Calculated properties

- SnCu₄ [I4/m]: optB86b-vdW volume of the unit cell (10 atoms) 137.0 Å³
- HgCdLi₂Cs₂Se₄ [C222]: r²SCAN volume of the unit cell 578.0 Å³, number of atoms in the cell 20
- Bi₄Fe₃Y₃ [Fdd2]: PBE volume of the unit cell (Z = 8) 1930 Å³
- MoOsIr [P2/m]: r²SCAN volume of the unit cell 173.8 Å³, number of atoms in the cell 12
- Au₃KO₂ [P-3m1]: MACE-MPA-0 (machine-learned potential) (remark: doubtful: it relaxed to a cell whose proportions differ from the given one's by over 8%) volume of the unit cell 155.4 Å³, number of formula units Z 1
- CrNiCo4Al2 [R-3m]: PBEsol volume of the unit cell (hexagonal axes) 265.4 Å³, number of atoms in the cell 24, volume per atom 11.06 Å³
- AlIrHfCa [F-43m]: PET-MAD-S 1.6 (machine-learned potential) volume of the unit cell 285.8 Å³, number of atoms in the cell 16
- CdSr₂Ba₃O₆ [Pmmm]: PBEsol volume of the unit cell 219.3 Å³, number of atoms in the cell 12, volume per atom 18.28 Å³